First-principles data

At the GAM level, GeC in P42/mnm shows a unit cell volume (8 atoms) of 101.7 Å³ and a volume per atom of 12.71 Å³.